Computed values

tetragonal AgNb2Pt9 (P4/mmm, #123) by r2SCAN -> energy above hull 4 meV/atom, cohesive energy 6.09 eV/atom, states at Fermi level 0.43 per eV per atom, unenhanced Sommerfeld coefficient 12.2 mJ/(mol K²), density 18.1 g/cm³, formation energy with spin-orbit coupling -0.501 eV/atom
triclinic AgCu2F8Ru (P-1, #2) by r2SCAN -> vibrational entropy (50 K) 44 J/(mol K), vibrational entropy (100 K) 115 J/(mol K), vibrational entropy (200 K) 244 J/(mol K), vibrational entropy (298 K) 340 J/(mol K), vibrational entropy (600 K) 533 J/(mol K), vibrational entropy (1000 K) 682 J/(mol K)
tetragonal CuRh2V (P4/mmm, #123) by r2SCAN -> energy above hull 36 meV/atom, cohesive energy 5.16 eV/atom, states at Fermi level 0.59 per eV per atom, unenhanced Sommerfeld coefficient 5.56 mJ/(mol K²), density 10.17 g/cm³
a-La2O3–PbO (33.3 mol% La2O3, 66.7 mol% PbO) by r²SCAN+rVV10 (remark: a learned potential made the glass; the cells have voids) -> vibrational entropy at 300 K 3.75 k_B per atom, zero-point energy 42.8 meV/atom
cubic Ni3Te4Ti (P-43m, #215) by r2SCAN -> energy above hull 93 meV/atom, cohesive energy 3.81 eV/atom, states at Fermi level 0.79 per eV per atom, unenhanced Sommerfeld coefficient 14.96 mJ/(mol K²), density 6.52 g/cm³, formation energy with spin-orbit coupling -0.338 eV/atom
triclinic AuCu2F8 (P-1, #2) by r²SCAN+rVV10 -> vibrational entropy (50 K) 31 J/(mol K), vibrational entropy (100 K) 86 J/(mol K), vibrational entropy (200 K) 192 J/(mol K), vibrational entropy (298 K) 278 J/(mol K), vibrational entropy (600 K) 452 J/(mol K), vibrational entropy (1000 K) 588 J/(mol K)
cubic CoGaPdSc (F-43m, #216) by r2SCAN -> energy above hull 44 meV/atom, cohesive energy 4.55 eV/atom, states at Fermi level 0.30 per eV per atom, unenhanced Sommerfeld coefficient 2.88 mJ/(mol K²), density 7.82 g/cm³
monoclinic O8Ru3Sr2 (C2/m, #12) by r2SCAN -> isochoric heat capacity (50 K) 40 J/(mol K), isochoric heat capacity (100 K) 104 J/(mol K), isochoric heat capacity (200 K) 202 J/(mol K), isochoric heat capacity (298 K) 254 J/(mol K), isochoric heat capacity (600 K) 303 J/(mol K), isochoric heat capacity (1000 K) 316 J/(mol K)
tetragonal AlMn2Ni (I-4m2, #119) by r2SCAN -> energy above hull 31 meV/atom, cohesive energy 3.99 eV/atom, states at Fermi level 0.35 per eV per atom, unenhanced Sommerfeld coefficient 3.28 mJ/(mol K²), density 6.42 g/cm³
orthorhombic Au3Nb12Pt (Pmmm, #47) by r2SCAN -> energy above hull 9 meV/atom, cohesive energy 6.03 eV/atom, states at Fermi level 1.46 per eV per atom, unenhanced Sommerfeld coefficient 55.2 mJ/(mol K²), density 11.18 g/cm³, formation energy with spin-orbit coupling -0.239 eV/atom
tetragonal LaOSc2Zr (P4/mmm, #123) by r2SCAN -> energy above hull 110 meV/atom, cohesive energy 5.28 eV/atom, states at Fermi level 1.15 per eV per atom, unenhanced Sommerfeld coefficient 13.50 mJ/(mol K²), density 5.42 g/cm³
Pd3PtAl3Si (R3) by r2SCAN -> energy above hull 18 meV/atom, cohesive energy 5.05 eV/atom, states at Fermi level 0.22 per eV per atom, unenhanced Sommerfeld coefficient 4.08 mJ/(mol K²), density 9.07 g/cm³, formation energy with spin-orbit coupling -0.858 eV/atom